compound	space group	method	remark	result
Li2PoBr6	P-31m	r2SCAN shifted to the HSE06 gap with spin–orbit coupling	-	calculated excess of the optical onset over the energy gap 0.00 eV; direct absorption onset at α = 10 μm⁻¹ 2.47 eV; direct absorption coefficient at 589 nm 0.00 per μm; ideal solar conversion efficiency of a 0.5 micron thick PV cell without phonon-assisted absorption 17.8 %
a-B63N20H17 (density 2.378 g/cm³)	-	r2SCAN with HSE06's shift	a learned potential made the glass; this method failed a lab check: refractive index	refractive index at 633 nm 2.628
intermetallic MnPt8	I4/mmm, no. 139	r2SCAN	metallic, and in good metals electrons carry most of the heat	Pugh ratio (K/G) 2.99; longitudinal wave velocity 4.29 km s⁻¹; S-wave velocity V_S 2.06 km s⁻¹; mean sound speed 2.32 km s⁻¹; θ_D 279 K; minimum lattice thermal conductivity κ_min 0.77 W/mK
wurtzite BeSe	-	a model fitted to full electron-phonon transport (PBEsol, on bands fitted to HSE06's, with spin-orbit coupling)	-	maximum p-type power factor (direction-averaged, from a model fitted to full matrix elements) 15 μW/(cm K²)